First-principles data

With DFT-PBE, we obtain for MgZnO2 [P-4m2] (-2% biaxial strain in the (100) plane) an electron band mass of 0.25 m₀.
With revPBE, we obtain for Sc2AlN3 [I4/mmm] an electron band mass of 0.23 m₀.